First-principles data

DFT-PBE run on K8LiAlP4 (C2/m) finished: unit cell volume = 1016 Å³, number of formula units Z = 2
DFT-r2SCAN run on CdPb3S4 (Pmm2, orthorhombic) finished: unit cell volume (Z = 1) = 204.9 Å³, volume per atom = 25.61 Å³
DFT-PBEsol run on Nb2BSb (P6_3/mmc, hexagonal) finished: conventional cell volume = 128.8 Å³, number of formula units Z = 2
PET-OMAD-S (machine-learned potential) run on PdZrGe (P6_3mc, hexagonal) finished: unit-cell volume = 103.8 Å³, number of atoms in the cell = 6, volume per atom = 17.30 Å³
DFT-r2SCAN run on SnGe5Si (I-4, tetragonal) finished: cell volume (Z = 16) = 2678 Å³
DFT-r2SCAN run on AlYSr2O5 (P2_1/c, monoclinic) finished: conventional cell volume (Z = 4) = 526.7 Å³, volume per atom = 14.63 Å³
DFT-HSE06 run on V2O5 (P4_122, tetragonal) finished: unit cell volume = 492.2 Å³, number of atoms in the cell = 28
DFT-HSE06 run on SrRb2Ge4 (R3m, rhombohedral) finished: unit-cell volume (hexagonal axes, Z = 3) = 677.7 Å³
rev-vdW-DF2 run on Mo2HfSe4Te2 (P3m1, trigonal) finished: volume of the unit cell (Z = 1) = 216.4 Å³, volume per atom = 24.05 Å³
DFT (LDA) run on KAgH2 (R3m, rhombohedral) finished: cell volume (hexagonal axes) = 153.8 Å³, number of formula units Z = 3
DFT-PBEsol run on HfZr2NbSi4 (Pmmm) finished: unit cell volume = 135.0 Å³, number of atoms in the cell = 8
revPBE run on ZnYCsSe3 (Cmcm, orthorhombic) finished: unit cell volume = 787.2 Å³, number of atoms in the cell = 24